DFT results

When Mg₅S₂SeTe₂ in Cm, No. 8 is calculated with r²SCAN, the formation energy is -1.4 eV per atom. We ran r²SCAN on Ga₃N₂ in P3̄m1, No. 164 and found that its formation energy is -0.3 eV per atom. We ran r2SCAN+U+rVV10 on Co₂Ni₂BaO₈ in P2/m, No. 10 and found that its formation energy is -1.3 eV per atom. When PdSrAs₂ in Cmcm, No. 63 is calculated with r²SCAN, the formation energy is -0.9 eV per atom. When Cu₃K₃P₂ in R3̄m, No. 166 is calculated with r²SCAN, the formation energy is -0.4 eV per atom. We ran revTPSS on Cu₃KS₂ in C2/m, No. 12 and found that its formation energy is -0.4 eV per atom. When Zn₂PCl in I4̄2d, No. 122 is calculated with r²SCAN, the formation energy is -0.7 eV per atom. We ran PET-MAD-S 1.6 (machine-learned potential) on ZnCd₄S₄Te in I4̄m2, No. 119 and found that its formation energy is -0.8 eV per atom. We ran LAK on Ir₃MoTi₂Hf₂ in I4̄m2, No. 119 (remark: doubtful: it includes the strain energy of another functional's geometry) and found that its formation energy is -0.9 eV per atom. When LaMn3Ge2 in P63/mmc is calculated with r²SCAN, the formation energy is -0.5 eV per atom. When Au₄Cu₂O₃ in C2, No. 5 is calculated with r²SCAN, the formation energy is -0.4 eV per atom. When GdK₃F₆ in P2₁/c, No. 14 is calculated with r2SCAN+D4, the formation energy is -3.5 eV per atom. When Ni₁₂CrSb₃ in P4/mmm, No. 123 is calculated with r²SCAN, the formation energy is -0.1 eV per atom. We ran N12 on CaPb₂B₂Se₆ in C2/m, No. 12 and found that its formation energy is -0.4 eV per atom. We ran r²SCAN on RuNbAs in Pnma, No. 62 and found that its formation energy is -0.6 eV per atom. When CeNiMg3Al in Cmcm is calculated with MS1 (remark: doubtful: it includes the strain energy of another functional's geometry), the formation energy is -0.1 eV per atom. We ran r²SCAN on Pd₆ZrLa in P4/mmm, No. 123 and found that its formation energy is -0.8 eV per atom. When Ag₂CuBa₆ in P2₁/c, No. 14 is calculated with r²SCAN, the formation energy is -0.1 eV per atom. We ran MS2 on SnMgTe₂ in P4/nmm, No. 129 (remark: doubtful: it includes the strain energy of another functional's geometry) and found that its formation energy is -0.5 eV per atom. When PbKF₃ in Pmmn, No. 59 is calculated with rev-vdW-DF2 (remark: doubtful: it includes the strain energy of another functional's geometry), the formation energy is -2.6 eV per atom. We ran r²SCAN on In₅PBi₂Sb₂ in C2/m, No. 12 and found that its formation energy is 0.0 eV per atom. We ran GGA-PBEsol on D022 Ni₃Mo in I4/mmm, No. 139 and found that its formation energy is -0.1 eV per atom. We ran r²SCAN on GaAuY in Imm2, No. 44 and found that its formation energy is -0.9 eV per atom. We ran r²SCAN on Zr4C3 in I4132 and found that its formation energy is -0.9 eV per atom. When K2BaSrI6 in C2/m is calculated with PET-OMat-S (machine-learned potential), the formation energy is -1.8 eV per atom. We ran rVV10 on Ge2NiF6 in P-3 and found that its formation energy is -2.0 eV per atom. When Zn₂Ag₄Ba₂SiGe in Pmm2, No. 25 (1 + 1 superlattice) is calculated with optB86b-vdW (remark: doubtful: it includes the strain energy of another functional's geometry), the formation energy is -0.2 eV per atom. When HfScAs₂ in R3̄m, No. 166 is calculated with r²SCAN, the formation energy is -1.4 eV per atom. We ran r2SCAN+U on Sr4NiO6 in R-3c and found that its formation energy is -2.5 eV per atom. When Y₆C₃Se₂S in C2/m, No. 12 is calculated with vdW-DF3-opt1, the formation energy is -1.4 eV per atom. We ran r²SCAN on GaZnSc in Imm2, No. 44 and found that its formation energy is -0.6 eV per atom. When CuZr2Se4 in Fd-3m is calculated with r²SCAN, the formation energy is -1.3 eV per atom.